Simulation summary

DFT (r2SCAN) gives monoclinic MgCdB$_{4}$C$_{4}$ (P2/m) a cell volume V of 100.2 Å³, a number of formula units Z of 1 and a volume per atom of 10.02 Å³.